DFT results

* monoclinic BaPt₂SnBi (P2₁/m): r2SCAN+rVV10 G-modulus 24.2 GPa, elastic modulus (E) 66.6 GPa, Poisson ratio (ν) 0.38, mass density 11.4 g/cc, hydrostatic bulk modulus 90.0 GPa, universal anisotropy index A^U 0.70
* tetragonal Y₂IrAl₇Ge₄ (P4̄2₁m): DFT-r2SCAN nearest-neighbour bond length d(Al–Ge) 2.47 angstrom, nearest-neighbour bond length d(Ir–Al) 2.49 angstrom, nearest-neighbour bond length d(Y–Ge) 3.08 angstrom
* orthorhombic Ba₄CoTa₁₀O₃₀ (Imm2): r2SCAN+U energy above the ground-state hull 12 meV/atom, mass density 7.96 g/cc, formation energy per atom including spin-orbit coupling -3.253 eV/atom
* monoclinic Ge₂OBr₂ (C2/m): r2SCAN+rVV10 shifted to the HSE06 gap n_∞ 2.15, electronic part of the relative permittivity (ε_el) 4.64, refractive index at 589 nm 2.28, static electronic birefringence 0.494, Δn at 589 nm 0.632, Abbe number V_d 12
* monoclinic Pb₂Br₃Cl (C2/m): DFT-HSE06 calculated lowest direct bandgap 3.94 eV, calculated band gap with SOC 3.24 eV, calculated lowest direct bandgap including spin-orbit interaction 3.32 eV
* orthorhombic Sc₃Ir₂Ga₉ (Immm): DFT-r2SCAN average interband contribution to Im(ε) in the 800–2500 nm range 29
* CaMoSbO6 (C2/c): r2SCAN+U Mo 4d PDOS per atom integrated over occupied states 3.4, mean energy of the filled molybdenum 4d states measured from the valence band edge -4.56 eV, Sb 5s PDOS per atom integrated over occupied states 0.7, mean energy of the filled antimony 5s states measured from the valence band edge -8.59 eV, Sb 5p PDOS per atom integrated over occupied states 1.0, mean energy of the filled antimony 5p states measured from the valence band edge -5.64 eV
* orthorhombic La₃Ni (Pnma): DFT-r2SCAN reflectivity at 450 nm 60 %, reflectivity at 550 nm 63 %, reflectivity at 633 nm 64 %, reflectivity at 650 nm 64 %
* orthorhombic V₅Pd (Cmmm): DFT-PBEsol lowest optical phonon frequency at Γ (imaginary shown as negative) 141.4 cm-1
* monoclinic Sr₂NdSbO₆ (P2₁/c): DFT-r2SCAN √⟨u²⟩ per Cartesian component for Sr at 0 K 0.042 angstrom, √⟨u²⟩ per Cartesian component for Nd at 0 K 0.031 angstrom, √⟨u²⟩ per Cartesian component for Sb at 0 K 0.028 angstrom, √⟨u²⟩ per Cartesian component for O at 0 K 0.060 angstrom
* Ca2MnV2O8·2H2O (P-1): r2SCAN+U net magnetization 0.3 Bohr magnetons per atom
* Hf3Te2Se4 (P31m), temperature: 300, carriers: electrons, doping: 19: strained cells' stresses (r2SCAN+rVV10) longitudinal elastic modulus (AMSET input) 61 GPa
* orthorhombic Ce₂Al₇ (Imma): DFT-r2SCAN V/N 20 Å^3/atom
* WSe2 (P63mc): HSE06 + spin-orbit coupling intrinsic electrical conductivity divided by the relaxation time at 900 K 0.0015 ×10¹⁸ per Ω m s
* trigonal Bi₂Ge₂Se₅ (P3̄m1): r2SCAN+D4 net magnetization 0.0 Bohr magnetons per atom
* rhombohedral CaNpP₂ (R3̄m): DFT-r2SCAN average interband contribution to Im(ε) in the 800–2500 nm range 4.4